Within HSE06 + spin-orbit coupling, valence-band holes in K$_{2}$MoO$_{2}$S$_{2}$ (C2/c) is found to have a (PF/τ)_max (300 K) of 12 ×10¹⁰ W/(m K² s), a (PF/τ)_max (600 K) of 22 ×10¹⁰ W/(m K² s) and a (PF/τ)_max (900 K) of 26 ×10¹⁰ W/(m K² s).

Within r²SCAN + spin-orbit coupling, negative charge carriers (e⁻) in KH$_{4}$F$_{5}$ (I4$_{1}$/a) is found to have a (PF/τ)_max (300 K) of 3.4 ×10¹⁰ W/(m K² s), a (PF/τ)_max (600 K) of 9.4 ×10¹⁰ W/(m K² s) and a (PF/τ)_max (900 K) of 17 ×10¹⁰ W/(m K² s).

Negative charge carriers (e⁻) in Ca$_{4}$Nb$_{2}$O$_{9}$ (P2$_{1}$/c) was studied in r²SCAN + spin-orbit coupling, where its (PF/τ)_max (300 K) equals 11 ×10¹⁰ W/(m K² s) and its (PF/τ)_max (900 K) equals 20 ×10¹⁰ W/(m K² s).

Negative charge carriers (e⁻) in AgAl(SO$_{4}$)$_{2}$ (C2/m) was studied in HSE06 + spin-orbit coupling, where its (PF/τ)_max (300 K) equals 3.2 ×10¹⁰ W/(m K² s), its (PF/τ)_max (600 K) equals 8.6 ×10¹⁰ W/(m K² s) and its (PF/τ)_max (900 K) equals 15 ×10¹⁰ W/(m K² s).

Within r²SCAN + spin-orbit coupling, negative charge carriers (e⁻) in Li$_{3}$Zn$_{2}$SbO$_{6}$ (C2/m) is found to have a (PF/τ)_max (300 K) of 2.7 ×10¹⁰ W/(m K² s), a (PF/τ)_max (600 K) of 7.5 ×10¹⁰ W/(m K² s) and a (PF/τ)_max (900 K) of 13 ×10¹⁰ W/(m K² s).

Within r²SCAN + spin-orbit coupling, negative charge carriers (e⁻) in K$_{2}$NaInAs$_{2}$ (Ibam) is found to have a (PF/τ)_max (300 K) of 8.8 ×10¹⁰ W/(m K² s), a (PF/τ)_max (600 K) of 30 ×10¹⁰ W/(m K² s) and a (PF/τ)_max (900 K) of 49 ×10¹⁰ W/(m K² s).

Within r²SCAN + spin-orbit coupling, valence-band holes in CuIn$_{2}$AsTe$_{2}$ (I$\bar{4}$m2) (remark: The undoped crystal's own electrons and holes change the coefficient by 10 μV/K or more up to 10¹⁹ per cm³ at 300 K, up to 10¹⁹ at 600 K and up to 10²⁰ at 900 K, and the second set's often at heavier doping and lower temperature too. Those values, of which some even have their sign reversed, hang on the gap, and on giving electrons and holes the same relaxation time. r2SCAN usually makes a gap too narrow. HSE06 gives these bands a gap of 0.44 eV) is found to have a (PF/τ)_max (900 K) of 36 ×10¹⁰ W/(m K² s).

Valence-band holes in SiO$_{2}$ (Cmc2$_{1}$) was studied in HSE06 + spin-orbit coupling (remark: The holes are so heavy that they may hop rather than move in bands, which the calculation assumes), where its (PF/τ)_max (300 K) equals 5.1 ×10¹⁰ W/(m K² s), its (PF/τ)_max (600 K) equals 6.6 ×10¹⁰ W/(m K² s) and its (PF/τ)_max (900 K) equals 7.3 ×10¹⁰ W/(m K² s).

Within r²SCAN + spin-orbit coupling, valence-band holes in Fe2P-type BaI$_{2}$ is found to have a (PF/τ)_max (300 K) of 10 ×10¹⁰ W/(m K² s), a (PF/τ)_max (600 K) of 18 ×10¹⁰ W/(m K² s) and a (PF/τ)_max (900 K) of 21 ×10¹⁰ W/(m K² s).

Within r²SCAN + spin-orbit coupling, valence-band holes in WOCl$_{4}$ (I4) (remark: The holes are so heavy that they may hop rather than move in bands, which the calculation assumes) is found to have a (PF/τ)_max (300 K) of 11 ×10¹⁰ W/(m K² s), a (PF/τ)_max (600 K) of 10 ×10¹⁰ W/(m K² s) and a (PF/τ)_max (900 K) of 13 ×10¹⁰ W/(m K² s).

Holes in BaSrMgAsP (Cmc21) was studied in HSE06 + spin-orbit coupling, where its (PF/τ)_max (300 K) equals 6.7 ×10¹⁰ W/(m K² s), its (PF/τ)_max (600 K) equals 21 ×10¹⁰ W/(m K² s) and its (PF/τ)_max (900 K) equals 33 ×10¹⁰ W/(m K² s).

Within r²SCAN + spin-orbit coupling, negative charge carriers (e⁻) in ordered Cd$_{0.75}$Zn$_{0.25}$S (P$\bar{4}$3m) is found to have a (PF/τ)_max (300 K) of 1.6 ×10¹⁰ W/(m K² s), a (PF/τ)_max (600 K) of 4.5 ×10¹⁰ W/(m K² s) and a (PF/τ)_max (900 K) of 8.0 ×10¹⁰ W/(m K² s).